Simulation summary

Calculations on SrZrP2O8 [No. 147] with GGA-PBEsol yield a mean electron effective mass of 0.76 electron masses.